{"compound": "Cd3Pt4Zr2Li6", "space_group": "I4/mmm", "system": "wavelength: 633, thickness: 10", "method": "DFT-PBEsol", "spectrally averaged (400–700 nm) volume-normalised absorption of a small nanosphere in water [μm² per μm³]": 24.9, "spectrally averaged (700–1350 nm) volume-normalised absorption of a small nanosphere in water [μm² per μm³]": 4.7, "average interband ε2 from 800 to 2500 nm": 37.3}